HLE16 run on BaMgAg₂V₂O₈ in No. 147 (remark: doubtful) finished: average electron effective mass = 7.11 m₀
r²SCAN run on infinite-layer SrCuO2 in P4/mmm finished: 3d-projected electron count per Cu site in the occupied bands = 9.3, EF-referenced center of mass of the occupied Cu 3d partial DOS = -2.99 eV, 2p-projected electron count per O site in the occupied bands = 5.2, EF-referenced center of mass of the occupied O 2p partial DOS = -2.81 eV
r2SCAN+U run on NiSnF6 in R-3, (10-11) surface, ending in half a plane of Ni over F, from the bulk band edges finished: conduction band minimum below the vacuum level = 5.0 eV
r2SCAN+U run on LuCu3Fe4O12 in Im-3 finished: zz component of the Lu electric-field-gradient tensor in its principal axis system = 0.00 ×10²¹ V/m², zz component of the Cu electric-field-gradient tensor in its principal axis system = -12.7 ×10²¹ V/m², Cu quadrupolar asymmetry parameter ηQ = 0.34, magnitude of CQ(Cu) = 67.6 MHz, highest Cu NQR frequency = 34.4 MHz, zz component of the Fe electric-field-gradient tensor in its principal axis system = -1.12 ×10²¹ V/m²